[HSE06 hybrid DFT] cubic gallium monoarsenide, S atom occupying an As lattice site neighboring a Ga-on-As antisite defect (remark: shallow levels aren't counted): highest charge state in which the defect is stable = 1 e, minimum stable charge = -1 e
[r2SCAN meta-GGA] double perovskite Ba2TmSbO6 (remark: 4f levels left out): calculated minimum vertical gap between the valence and conduction bands = 4.55 eV, calculated band gap including spin-orbit coupling = 4.54 eV, calculated minimum direct band gap with spin-orbit coupling = 4.54 eV
[r2SCAN meta-GGA] V2Ru2Ga (space group Cmcm), 99Ru Mössbauer spectrum: mean IS (vs. metallic Ru) = -0.16 mm/s
[r2SCAN meta-GGA] Sc3NbO (space group Pm-3m): mean Bader effective charge QB of Sc = 1.26 e, mean Bader effective charge QB of Nb = -2.22 e, mean Bader effective charge QB of O = -1.55 e
[r2SCAN+rVV10] MgSb4Te7 (space group P-3m1), at 300 K: phonon thermal conductivity = 1.3 W/mK, κ_lat without phonon-isotope scattering = 1.3 W/mK, lattice thermal conductivity at a crystallite size of 100 nm = 1.1 W/mK, phononic thermal diffusivity = 0.99 mm²/s, constant-volume heat capacity = 1.27 MJ/(m³ K), heat-capacity-weighted mean anharmonic linewidth relative to frequency (%) = 3.5
[r2SCAN meta-GGA] Sc3Mg3Rh2 (space group P-62m): position of the reflectivity dip = 400 nm, reflectance at the dip minimum = 43 %
[r2SCAN meta-GGA] NaAgHgGeSSe3 (space group P1): atomic volume = 27 Å³ per atom
[r2SCAN meta-GGA] Y3Ru2Rh (space group Cmmm): width of the hyperbolic frequency range = 0.00 eV, mean imaginary dielectric constant ε₂ due to interband transitions at wavelengths of 800 to 2500 nm = 19
[PET-MAD-S 1.6 (machine-learned potential)] Ga2Sc3N5 (space group C2/m): lowest zone-center optical phonon frequency (negative if imaginary) = 59.28 cm^-1
[r2SCAN+rVV10] Rb2LiNp2Se6 (space group C2/m): E_above_hull = 95 meV per atom, crystal binding energy relative to isolated atoms = 4.12 eV atom⁻¹, ρ_calc = 5.31 g/cm3, heat of formation with spin-orbit effects included = -1.461 eV atom⁻¹
[r2SCAN meta-GGA] Cu7Ag (space group Cmmm): Cu 3d projected DOS at the Fermi level (states/eV per Cu atom) = 0.094, Ag 4d projected DOS at the Fermi level (states/eV per Ag atom) = 0.054
[DFT (PBEsol)] Ag2ZnSiS2Te2 (space group Fmm2): atomic volume = 24 Å³ per atom
[HSE06 hybrid DFT] KLiZrTe3 (space group P2_1/m): calculated minimum vertical gap between the valence and conduction bands = 0.92 eV, calculated band gap including spin-orbit coupling = 0.64 eV, calculated minimum direct band gap with spin-orbit coupling = 0.64 eV
[r2SCAN meta-GGA] Al2W3N6(10-13) surface (space group P6_322) (remark: may be polar): surface energy σ = 2.9 J/m²
[r2SCAN meta-GGA] Sc2CuAl (space group P4/mmm): shear modulus of elasticity = 50.0 GPa, E = 126 GPa, Poisson's ratio ν = 0.26, ρ_calc = 4.11 g/cm3, modulus of hydrostatic compression = 87.7 GPa, universal anisotropy = 1.2
[HSE06 hybrid DFT] Cs3Rb2NaCl6 (space group C2/m): calculated minimum vertical gap between the valence and conduction bands = 6.16 eV, calculated band gap including spin-orbit coupling = 6.12 eV
[r2SCAN meta-GGA] MoPd2Au2 (space group P-3m1): mean Bader basin volume V_Bader of Mo = 14.3 Å3, mean Bader basin volume V_Bader of Pd = 15.6 Å3, mean Bader basin volume V_Bader of Au = 17.5 Å3
[r2SCAN meta-GGA] MgSc3Co2 (space group P4/mmm) (remark: doubtful): density of states within about 0.2 eV of the Fermi energy = 0.380 states/eV per atom, spin polarization near EF = 75.39 %
[r2SCAN+rVV10] CsPuSe2 (space group R-3m): electron effective mass m* = 9.80 m₀
[r2SCAN meta-GGA] Y4RhIn (space group F-43m): ħω_p (intraband, unscreened) = 1.14 eV, energy of the lowest-lying plasmon = 12.20 eV, αs (opaque sample) = 44 %, daylight transmittance of a 10 nm film = 23 %, mean imaginary dielectric constant ε₂ due to interband transitions at wavelengths of 800 to 2500 nm = 40
[r2SCAN meta-GGA] Zr2Ru5GeSi2 (space group P4/mbm): spectral reflectance R(λ) at 450 nm = 50 %, spectral reflectance R(λ) at 550 nm = 46 %, spectral reflectance R(λ) at 633 nm = 51 %, spectral reflectance R(λ) at 650 nm = 52 %
[r2SCAN+rVV10] C8H6AgN3O2 (space group P2_1/c): calculated bandgap = 2.5 eV
[r2SCAN meta-GGA] Cd3ZnS2Te2 (space group R3m), +1% biaxial strain in the (0001) plane, other dimensions held: calculated lowest direct bandgap = 0.547 eV
[r2SCAN meta-GGA] Mo15Se19 (space group R-3c), neutral missing Mo atom, site 36f at 0.01 0.16 0.71, Mo-rich: unrelaxed formation energy E_f = 2.66 eV, total magnetic moment change ΔM = 0.0 Bohr magnetons
[r2SCAN meta-GGA] Ba2GaSbO6 (space group Fm-3m), at 300 K: frequency at 50% cumulative lattice thermal conductivity for 100 nm grains = 101 cm^-1, frequency at 90% cumulative lattice thermal conductivity for 100 nm grains = 333 cm^-1
[r2SCAN meta-GGA] Cs3Rb2PuO6 (space group C2/m): effective density of states in the valence band at 300 K = 2.1e+20 cm⁻³, separation of the two highest valence bands in the VBM spin channel = 0.01 eV, splitting between the highest spin-up and highest spin-down valence states = 0.05 eV
[r2SCAN meta-GGA] La3RhC4 (space group C2/m): interband ε2 at 3 eV = 8.4, interband ε2 at 5 eV = 6.4
[HSE06 hybrid DFT] NbRuPd (space group P6_3/mmc): calculated bandgap = 0.0 eV
[r2SCAN meta-GGA] Sr4In3 (space group R-3): CIE 1976 lightness = 80, colour parameter a* = 1, CIELAB b* = 5, C* (CIELAB color) = 5
[r2SCAN meta-GGA] Cu3Sn(111) surface (space group Pm-3m), 4.4 Å film: workfunction = 4.5 eV
[r2SCAN+rVV10 with HSE06 band edges] Pnma Sr2Ge(001)/Fm-3m MgSe(100) interface: VBO (film relative to the substrate) = 2.28 eV, CBO (film relative to the substrate) = 0.52 eV
[r2SCAN meta-GGA] CsCuF3(101) surface (space group P4/mbm), 10.0 Å film: mean nearest-neighbour distance = 2.091 Å, slab thickness between the outermost nuclei = 9.700 Å, smallest interatomic separation = 1.792 Å